r2SCAN predicts that cubic antiperovskite Sr3SiO in Pm-3m has a unit cell volume (5 atoms) of 127.7 Å³.
BLYP gives wolframite-type magnesium molybdate a unit cell volume (Z = 2) of 138.4 Å³.